Simulation summary

When amorphous Ni45P23Si18Cu14 is calculated with DFT (r2SCAN) (remark: a learned potential made the glass), the DC electrical resistivity at room temperature in the Kubo–Greenwood formalism is 183 μΩ cm.
We ran DFT (r2SCAN) on HfZr$_{3}$N (Pmn2$_{1}$) and found that its stiffness coefficient c$_{11}$ is 247 GPa, its stiffness coefficient c$_{12}$ is 77.2 GPa, its stiffness coefficient c$_{13}$ is 84.7 GPa, its stiffness coefficient c$_{22}$ is 220 GPa, its stiffness coefficient c$_{23}$ is 58.8 GPa and its stiffness coefficient c$_{33}$ is 229 GPa.
We ran r2SCAN+U and HSE06 on 12R-Rb$_{2}$LiFeF$_{6}$ (R-3m) and found that its low-frequency dielectric constant is 8.
When Ba$_{2}$InNbO$_{6}$ (barium indium niobate) (Fm-3m) is calculated with hybrid DFT (HSE06), the Heyd–Scuseria–Ernzerhof (HSE06) bulk modulus B is 157 GPa, the elastic shear modulus μ at the HSE06 level is 87 GPa and the HSE06 Young's modulus is 220 GPa.
When NiBi$_{2}$ (C2/m) is calculated with DFT (r2SCAN) (remark: metallic, and in good metals electrons carry most of the heat), the κ$_{el}$ at room temperature from the Wiedemann–Franz relation is 21 W m⁻¹ K⁻¹, the Pugh's ductility index (B/G) is 2.31, the longitudinal acoustic velocity is 2.50 km/s, the transverse wave speed c$_{T}$ is 1.31 km/s, the average elastic wave velocity v$_{m}$ is 1.47 km/s, the Θ$_{D}$ is 151 K and the glass limit of κ$_{lat}$ is 0.34 W m⁻¹ K⁻¹.
We ran DFT (r2SCAN) on TmPdGa$_{2}$ (Cmcm) and found that its CIE 1976 lightness is 78, its CIELAB a* (+ red, − green) is -1, its CIE 1976 b* coordinate is 4 and its colour coordinate C* (CIELAB) is 4.
When LaRh2Ga9 (P6/mmm) is calculated with DFT (r2SCAN), the formation energy is -0.5 eV/atom.
When BiHfSe (C2/m) is calculated with r2SCAN+rVV10, the Bi 6s orbital occupancy per atom is 1.8, the bismuth 6s band centre (filled states only, Fermi level at zero) is -11.00 eV, the Bi 6p orbital occupancy per atom is 3.3, the bismuth 6p band centre (filled states only, Fermi level at zero) is -2.78 eV, the Hf 5d orbital occupancy per atom is 2.9 and the Se 4p orbital occupancy per atom is 4.4.
When Ba3Hf2ZrO9 (P-3m1) (at 300 K) is calculated with DFT (r2SCAN), the phonon thermal conductivity is 5.9 W m⁻¹ K⁻¹, the κ$_{L}$ (isotopically pure) is 5.9 W m⁻¹ K⁻¹, the κ$_{L}$ at 100 nm grain size is 4.6 W m⁻¹ K⁻¹, the lattice contribution to the thermal diffusivity is 2.5 mm²/s, the C$_{V}$/V is 2.36 MJ/(m³ K) and the mode-heat-capacity-weighted average anharmonic linewidth as a percentage of frequency is 2.5.
We ran DFT-PBEsol on ordered RuGa$_{0.5}$Al$_{0.5}$ (Fm-3m) (lattice fixed to that of Co$_{2}$GaAl) and found that its wavenumber of the lowest-lying optical phonon at the Brillouin zone centre (negative if imaginary) is 253.7 cm^-1.
We ran r2SCAN+rVV10 on RbK5I6 (C2/m) and found that its formation energy relative to the convex hull is 1 meV/atom, its atomization energy per atom is 2.88 eV/atom, its mass density is 3.28 g/cm3 and its energy of formation including the spin-orbit interaction is -1.681 eV/atom.
We ran PET-MAD-S 1.6 (machine-learned potential) on ScCu3Al2O6 (P-3m1) (remark: without LO-TO splitting) and found that its highest Γ-point phonon frequency is 782 cm^-1.
When a neutral tungsten monovacancy (V$_\text{W}$) (next to 3 Se and 3 Te) in ordered WS$_{0.5}$SeTe$_{0.5}$ (P3m1) (24-atom simulation cell) is calculated with r2SCAN+D3(BJ) (remark: doubtful: the moment doesn't fit the electron count, so bands are partly filled on this k-mesh), the total spin moment m$_{s}$ of the cell is 0.751 Bohr magnetons and the maximum site-projected spin moment is 0.117 Bohr magnetons.
We ran r2SCAN+rVV10 on Zr$_{5}$AgIn$_{4}$ (P4/mmm) and found that its volume per atom is 21 A^3/atom.
When Rb3SrCe2O6 (C2/m) is calculated with r2SCAN+U, the ⟨V$_{Bader}$⟩(Rb) is 24.6 Å^3, the ⟨V$_{Bader}$⟩(Sr) is 17.2 Å^3, the ⟨V$_{Bader}$⟩(Ce) is 17.3 Å^3 and the ⟨V$_{Bader}$⟩(O) is 16.7 Å^3.
When a substitutionally disordered alloy of SiGe (89.1% Ge) (Fd-3m) is calculated with hybrid DFT (HSE06), the conduction band edge near k = (0.86, 0, 0) relative to the VBM is 1.06 eV.
When La3RuGe2 (Pnma) is calculated with DFT (r2SCAN), the Ge 4s orbital occupancy per atom is 1.4, the germanium 4s band centre (filled states only, Fermi level at zero) is -7.98 eV, the Ge 4p orbital occupancy per atom is 2.9 and the germanium 4p band centre (filled states only, Fermi level at zero) is -1.81 eV.
We ran DFT (r2SCAN) on ZnGeN$_{2}$ (zinc germanium nitride) (Pmc2$_{1}$) and found that its magnetic moment per atom is 0.0 Bohr magnetons per atom.
When Sr2Sn4TeS5 (C2) is calculated with AM05, the formation energy is -0.9 eV/atom.
When the junction between In$_{0.1875}$Ga$_{0.8125}$As$_{0.6875}$P$_{0.3125}$ and InGaP (37.5% In), (001) orientation, at the in-plane lattice constant of In$_{0.375}$Ga$_{0.625}$P is calculated with HSE06 with spin–orbit coupling, the conduction-band edge of In$_{0.375}$Ga$_{0.625}$P above that of In$_{0.1875}$Ga$_{0.8125}$As$_{0.6875}$P$_{0.3125}$ is 0.226 eV, the valence-band edge of In$_{0.1875}$Ga$_{0.8125}$As$_{0.6875}$P$_{0.3125}$ above that of In$_{0.375}$Ga$_{0.625}$P is 0.413 eV, the calculated band gap of In$_{0.1875}$Ga$_{0.8125}$As$_{0.6875}$P$_{0.3125}$ is 1.418 eV and the calculated band gap of In$_{0.375}$Ga$_{0.625}$P is 2.057 eV.
We ran DFT (r2SCAN) on CuHgPO$_{4}$ (C2/m) and found that its hole effective mass along b is 1.7 m_e, its hole band mass in a direction inclined at 4° to [100] is 7.1 m_e and its m$_{h}$* (4° from c*) is 42 m_e.
We ran DFT (r2SCAN) on Zr$_{2}$PdPt$_{9}$ (P4/mmm) and found that its DOS at E$_{F}$ with SOC is 0.74 per eV per atom.
When ScPd$_{12}$In$_{3}$ (P4/mmm) is calculated with DFT (r2SCAN), the volume per atom is 16 A^3/atom.
We ran r2SCAN+rVV10 on Fm-3m Ag(110) on P42/n Ag4SiO4(111) (remark: this method failed a lab check: work of separation) and found that its work of separation W$_{sep}$ is 1.53 J m⁻².